Computed values

r2SCAN predicts that Cu3Nb2O8 (#2) (T = 300 K) has a cutoff frequency for 50% of the phonon heat transport in 100 nm grains of 65 cm⁻¹ and a cutoff frequency for 90% of the phonon heat transport in 100 nm grains of 258 cm⁻¹.

r2SCAN predicts that Lu2GeO5 (#62) (T = 300 K) has a cutoff frequency for 50% of the phonon heat transport in 100 nm grains of 75 cm⁻¹ and a cutoff frequency for 90% of the phonon heat transport in 100 nm grains of 211 cm⁻¹.

r2SCAN predicts that SmBO3 (P-1) (at 300 K) has a cutoff frequency for 50% of the phonon heat transport in 100 nm grains of 68 cm⁻¹ and a cutoff frequency for 90% of the phonon heat transport in 100 nm grains of 192 cm⁻¹.

r2SCAN gives Sr4HfZr3O12 (#2) (T = 300 K) a cutoff frequency for 50% of the phonon heat transport in 100 nm grains of 79 cm⁻¹ and a cutoff frequency for 90% of the phonon heat transport in 100 nm grains of 328 cm⁻¹.

r²SCAN+rVV10 predicts that Ba3Mn2S6 (#139) (T = 300 K) has a cutoff frequency for 50% of the phonon heat transport in 100 nm grains of 62 cm⁻¹ and a cutoff frequency for 90% of the phonon heat transport in 100 nm grains of 215 cm⁻¹.

r2SCAN gives BaB4O7 (#31) (T = 600 K) a cutoff frequency for 50% of the phonon heat transport in 100 nm grains of 172 cm⁻¹ and a cutoff frequency for 90% of the phonon heat transport in 100 nm grains of 571 cm⁻¹.

r2SCAN gives SmZnPO (R-3m) (at 300 K) a cutoff frequency for 50% of the phonon heat transport in 100 nm grains of 79 cm⁻¹ and a cutoff frequency for 90% of the phonon heat transport in 100 nm grains of 141 cm⁻¹.

r2SCAN predicts that Nd2SiO4Se (#57) (T = 300 K) has a cutoff frequency for 50% of the phonon heat transport in 100 nm grains of 72 cm⁻¹ and a cutoff frequency for 90% of the phonon heat transport in 100 nm grains of 315 cm⁻¹.

r²SCAN+rVV10 predicts that AgInGa4Te8 (#5) (T = 300 K) has a cutoff frequency for 50% of the phonon heat transport in 100 nm grains of 30 cm⁻¹ and a cutoff frequency for 90% of the phonon heat transport in 100 nm grains of 65 cm⁻¹.

r2SCAN predicts that cubic Co3Se4 (T = 600 K) has a cutoff frequency for 50% of the phonon heat transport in 100 nm grains of 75 cm⁻¹ and a cutoff frequency for 90% of the phonon heat transport in 100 nm grains of 164 cm⁻¹.

r2SCAN gives CrVS3 (P21/m) (at 300 K) a cutoff frequency for 50% of the phonon heat transport in 100 nm grains of 93 cm⁻¹ and a cutoff frequency for 90% of the phonon heat transport in 100 nm grains of 198 cm⁻¹.

r²SCAN+U+rVV10 gives Sr4Mn3O8Cl2 (#139) (T = 600 K) a cutoff frequency for 50% of the phonon heat transport in 100 nm grains of 99 cm⁻¹ and a cutoff frequency for 90% of the phonon heat transport in 100 nm grains of 338 cm⁻¹.

r2SCAN gives AuCrS2 (#166) (T = 600 K) a cutoff frequency for 50% of the phonon heat transport in 100 nm grains of 102 cm⁻¹ and a cutoff frequency for 90% of the phonon heat transport in 100 nm grains of 222 cm⁻¹.

r2SCAN gives CaBiO3 (#146) (T = 600 K) a cutoff frequency for 50% of the phonon heat transport in 100 nm grains of 45 cm⁻¹ and a cutoff frequency for 90% of the phonon heat transport in 100 nm grains of 190 cm⁻¹.

r2SCAN predicts that LaScTeO6 (#163) (T = 600 K) has a cutoff frequency for 50% of the phonon heat transport in 100 nm grains of 70 cm⁻¹ and a cutoff frequency for 90% of the phonon heat transport in 100 nm grains of 312 cm⁻¹.

r²SCAN+rVV10 predicts that CsMnAs (P4/nmm) (at 300 K) has a cutoff frequency for 50% of the phonon heat transport in 100 nm grains of 53 cm⁻¹ and a cutoff frequency for 90% of the phonon heat transport in 100 nm grains of 123 cm⁻¹.

r2SCAN gives AgCrSnS4 (#74) (T = 600 K) a cutoff frequency for 50% of the phonon heat transport in 100 nm grains of 48 cm⁻¹ and a cutoff frequency for 90% of the phonon heat transport in 100 nm grains of 205 cm⁻¹.

r²SCAN+U predicts that Sr2BiNiO6 (#87) (T = 300 K) has a cutoff frequency for 50% of the phonon heat transport in 100 nm grains of 75 cm⁻¹ and a cutoff frequency for 90% of the phonon heat transport in 100 nm grains of 307 cm⁻¹.

r2SCAN predicts that SrInAsO (P63mc) (at 600 K) has a cutoff frequency for 50% of the phonon heat transport in 100 nm grains of 62 cm⁻¹ and a cutoff frequency for 90% of the phonon heat transport in 100 nm grains of 132 cm⁻¹.

r2SCAN predicts that BaZn(SeO4)2 (#148) (T = 600 K) has a cutoff frequency for 50% of the phonon heat transport in 100 nm grains of 57 cm⁻¹ and a cutoff frequency for 90% of the phonon heat transport in 100 nm grains of 171 cm⁻¹.

r2SCAN predicts that Ba2CdB6O12 (R-3) (at 300 K) has a cutoff frequency for 50% of the phonon heat transport in 100 nm grains of 60 cm⁻¹.

r2SCAN predicts that GaTiSbO6 (#102) (T = 300 K) has a cutoff frequency for 50% of the phonon heat transport in 100 nm grains of 112 cm⁻¹ and a cutoff frequency for 90% of the phonon heat transport in 100 nm grains of 277 cm⁻¹.

r²SCAN+U gives Ni3TeO6 (#146) (T = 600 K) a cutoff frequency for 50% of the phonon heat transport in 100 nm grains of 95 cm⁻¹ and a cutoff frequency for 90% of the phonon heat transport in 100 nm grains of 183 cm⁻¹.

r2SCAN predicts that KCr5S8 (#12) (T = 300 K) has a cutoff frequency for 50% of the phonon heat transport in 100 nm grains of 121 cm⁻¹ and a cutoff frequency for 90% of the phonon heat transport in 100 nm grains of 218 cm⁻¹.